| compound | symmetry | theory | atomic volume [Å3/atom] |
|---|---|---|---|
| CsSrBr3 | Pnma | DFT-r2SCAN | 41.1 |